Simulation summary

* Pd3PtB in Immm: r2SCAN hyperbolic spectral bandwidth Δ(ħω) 0.00 eV, absorptive part ε2 of the interband dielectric function averaged from 800 to 2500 nm 41
* SrNiIn3 in I4mm: r2SCAN ⟨V_Bader⟩(Sr) 20.4 Å3, ⟨V_Bader⟩(Ni) 19.4 Å3, ⟨V_Bader⟩(In) 27.4 Å3